Rh4SnSb3 (Pm) | r2SCAN | L* (CIELAB colour) 77 | color coordinate a* 0.00 | CIELAB yellow-blue coordinate b* 5 | chroma C* 5